Computed values

compound  symmetry  case  theory  remark  result
HfSnO₄  No. 65  aluminum at the tin position, optimal growth conditions for forming the defect  r2SCAN with HSE06 band edges  -  formation energy in the +1 charge state with the Fermi level at the valence band maximum 2.25 eV; formation energy in the 0 charge state with the Fermi level at the valence band maximum 2.21 eV; formation energy in the -1 charge state with the Fermi level at the valence band maximum 3.18 eV
C8H8O2  P21/c  O vacancy, site 4e at 0.11 0.05 0.87, in equilibrium with the phases into which the crystal would decompose  r2SCAN+rVV10 with HSE06 band edges  Its formation energy is below zero at every Fermi level, so either the crystal takes up this defect in bulk, or a competing phase that would limit it isn't listed  formation energy in the 0 charge state with the Fermi level at the valence band maximum -0.12 eV
CdIn₄P₄Se  No. 160  magnesium at the indium position, Wyckoff position 3a at (0, 0, 0.59), chemical potentials most favourable to the defect  r2SCAN+rVV10 with HSE06 band edges  -  formation energy in the 0 charge state with the Fermi level at the valence band maximum 1.08 eV; formation energy in the -1 charge state with the Fermi level at the valence band maximum 1.14 eV
ZnTe  F-43m  interstitial W, in the growth that favours it most  r2SCAN+rVV10 with HSE06 band edges  -  formation energy in the -3 charge state with the Fermi level at the valence band maximum 13.18 eV